Simulation summary

TlK₆F₁₂ [#148] / DFT-HSE06 / maximum magnitude of the atomic-sphere moment μ(F): 0.48 Bohr magnetons
Cr₂CeK₃O₈ [#8] / DFT-HSE06 / maximum magnitude of the atomic-sphere moment μ(Cr): 1.40 Bohr magnetons
CuLa₂BaO₅ [#140] / DFT-HSE06 / maximum magnitude of the atomic-sphere moment μ(Cu): 0.70 Bohr magnetons
IrSrO₃ [#167] / DFT-HSE06 / maximum magnitude of the atomic-sphere moment μ(Ir): 0.50 Bohr magnetons / maximum magnitude of the atomic-sphere moment μ(O): 0.11 Bohr magnetons
MgCo4(P2O7)4 [P1] / DFT-HSE06 / maximum magnitude of the atomic-sphere moment μ(Co): 3.14 Bohr magnetons / maximum magnitude of the atomic-sphere moment μ(O): 0.12 Bohr magnetons
Cr₃Sr₅F₁₉ [#1] / DFT-HSE06 / maximum magnitude of the atomic-sphere moment μ(Cr): 2.42 Bohr magnetons
K3TlCe3S8 [R-3m] / DFT-HSE06 / maximum magnitude of the atomic-sphere moment μ(Ce): 0.98 Bohr magnetons
Cr₃MnNa₃O₈ [#166] / DFT-HSE06 / maximum magnitude of the atomic-sphere moment μ(Mn): 2.71 Bohr magnetons / maximum magnitude of the atomic-sphere moment μ(Cr): 2.47 Bohr magnetons
BiAg₃Br₂Cl₆ [#12] / DFT-HSE06 / maximum magnitude of the atomic-sphere moment μ(Ag): 0.28 Bohr magnetons / maximum magnitude of the atomic-sphere moment μ(Br): 0.27 Bohr magnetons
VTa₂O₆ [#162] / DFT-HSE06 / maximum magnitude of the atomic-sphere moment μ(V): 2.33 Bohr magnetons
BaLaCuO₅B [#100] / DFT-HSE06 / maximum magnitude of the atomic-sphere moment μ(Cu): 0.68 Bohr magnetons
YPm₄Ce₃N₈ [#166] / DFT-HSE06 (remark: 4f moments left out) / maximum magnitude of the atomic-sphere moment μ(Ce): 0.80 Bohr magnetons